ScSi2 [P6/mmm, No. 191] | GGA-PBEsol | lowest q = 0 optical phonon frequency ν_opt (minus sign if imaginary): 136.8 cm^-1
Na2Cu(OH)4 [Pna2_1, No. 33] | HSE06 hybrid DFT | magnitude of the largest Cu magnetic moment within atomic spheres: 0.74 μ_B
KSi2P3 [C2/c, No. 15], substitutional O on the P site, at (0.17, 0.06, 0.94), Wyckoff 8f | r2SCAN with HSE06 band edges | donor level (+/0) above E_v: 1.64 eV | donor level (+/0) below E_c: 0.04 eV
TiNbIn2 [P4/mmm, No. 123] | r2SCAN meta-GGA | volume: 19.1 Å³/atom
TaRuOsAl [F-43m, No. 216] | HSE06 hybrid DFT | calculated energy gap: 0.37 eV
CaNi2Sb2 [I4/mmm, No. 139] | r2SCAN meta-GGA | interband imaginary permittivity ε″ at 3 eV: 10 | interband imaginary permittivity ε″ at 5 eV: 6.8
Cs2NaTlBr6 [Fm-3m] | HSE06 hybrid DFT | calculated energy gap: 1.93 eV
Ba2GaNbO6 [P4/mmm, No. 123], uniaxial strain ∥ [100]: -1.6% | HSE06 hybrid DFT | calculated energy gap: 2.10 eV